- RbErZnTe3 (Cmcm): r2SCAN+rVV10 modulus of elasticity in shear 14.3 GPa, modulus of elasticity 35.9 GPa, Poisson's ratio (μ) 0.25, ρ_calc 5.83 g/cm^3, bulk modulus −V(∂P/∂V) 22.4 GPa, universal elastic anisotropy index 2.5
- Cd2Zn2S2SeTe (Fmm2): r2SCAN cell volume per atom 25.3 Å3/atom
- YLaBa2Se4 (P2/m): r2SCAN+rVV10 mean Ba Bader volume 28.1 Å³, mean La Bader volume 23.3 Å³, mean Y Bader volume 16.8 Å³, mean Se Bader volume 36.1 Å³
- C15H10CsNO4 (P2_1): r2SCAN+rVV10 minimum C–H interatomic distance 1.08 Å, minimum C–O interatomic distance 1.23 Å, shortest C–C bond length 1.38 Å, minimum C–N interatomic distance 1.39 Å, minimum Cs–O interatomic distance 2.98 Å
- NdZn(110)/ZnF2(100) interface: r2SCAN+rVV10 smallest cross-interface atomic separation 2.26 Å, interface dipole -1.38 eV
- BiPd3 (Pmma): r2SCAN+rVV10 total magnetic moment per atom 0.00 Bohr magnetons per atom
- Sn2Ga2Ca3SiO12 (I4_1/acd): r2SCAN E_form -2.64 eV/atom
- V0.5Mo0.5B (Cmcm), disordered solid solution: r2SCAN E_form -0.72 eV/atom
- Ga2CuLu (Cmcm): r2SCAN resistivity–mean free path product along the worst axis 18.2 ×10⁻¹⁶ Ω m²
- AgPt5(110) surface (P4/mmm), 3.9 Å film: PBEsol DOS within ~0.2 eV of EF 1.426 states/eV per atom
- Co6Mn3Ge2P (Immm): r2SCAN maximum atomic magnetic moment μ_max 3.25 μB, saturation magnetization 1.38 T, Fermi-level spin polarization magnitude 100 %, E(lowest non-FM order) − E(FM) 131 meV per magnetic atom
- Co3IrRu3 (R3m): PBEsol+DMFT largest persistent d-electron local moment in the paramagnet 0.672 μB, instantaneous d-shell moment (maximum over sites) 1.617 μB, quasi-particle mass in units of the bare band mass 1.705